Calculated properties

crystal; symmetry; method; result
PdPt2AgB; P4/mmm; DFT-r2SCAN; "interband ε2 (0.5 eV) 34; interband ε2 (0.75 eV) 41; interband ε2 (1 eV) 45; interband ε2 (1.25 eV) 45; interband ε2 (1.5 eV) 46; interband ε2 (2 eV) 26"
CsNpOsO6; Imma; r²SCAN shifted to the HSE06 gap; "theoretical onset above band gap 0.11 eV; onset of direct absorption at 10 per μm 1.79 eV; efficiency of an ideal solar cell 0.5 μm thick by direct absorption 27.5 %"